First-principles data

Within hybrid DFT (HSE06), zinc incorporated on the aluminum sublattice in Zr2V3Al (R-3m, No. 166) (substituted fraction x = 1/4) (remark: doubtful: the cell isn't fully relaxed) is found to have a substitution energy of 0.64 eV.
glassy In–Sn–Zr–O (17 at.% In, 10.8 at.% Sn, 8.3 at.% Zr and 63.8 at.% O) was studied in r²SCAN+rVV10 (remark: a learned potential made the glass), where its harmonic heat capacity (100 K) equals 0.164 J/(g K), its harmonic heat capacity (150 K) equals 0.245 J/(g K), its harmonic heat capacity (200 K) equals 0.306 J/(g K), its harmonic heat capacity (250 K) equals 0.352 J/(g K), its harmonic heat capacity (300 K) equals 0.384 J/(g K) and its harmonic heat capacity (400 K) equals 0.425 J/(g K).
Within DFT (PBEsol), In2BP3 (I-4m2, No. 119) (ε_biax = -3.6% in the (001) plane) is found to have a lowest optical phonon at the zone centre (negative if imaginary) of 42.11 cm⁻¹.
Within DFT (r2SCAN), a neutral gallium vacancy in YNiGa4 (Cmcm, No. 63) (Wyckoff position 4c at (0, 0.57, 0.25), Ga-rich limit) is found to have a formation energy of 0.92 eV.
ordered Mg0.25Cd0.5Hg0.25Se (I-42m, No. 121) (ε_biax = -1.2% in the (001) plane) was studied in DFT (PBEsol), where its lowest optical phonon at the zone centre (negative if imaginary) equals 32.27 cm⁻¹.
Within r²SCAN+rVV10 shifted to the HSE06 gap, C34H28CaN2O8P2 (C2) is found to have a refractive index at long wavelengths of 1.74, an electronic permittivity of 3.03, a refractive index at 589 nm of 1.78, a birefringence at long wavelengths of 0.283, a birefringence at 589 nm of 0.314 and a Abbe number of 25.
Within r²SCAN+rVV10, ScPuI4 (P2/m, No. 10) is found to have a plasma frequency of 0.62 eV, a rms Fermi velocity of 1.50 ×10⁵ m/s, a resistivity times mean free path of 210 ×10⁻¹⁶ Ω m², a lowest plasma frequency of 0.04 eV, a highest plasma frequency of 0.84 eV and a resistivity times mean free path along best axis of 119 ×10⁻¹⁶ Ω m².
CaSn2F6 (P-1, No. 2) was studied in r²SCAN and r²SCAN+rVV10, where its static dielectric constant equals 12.3.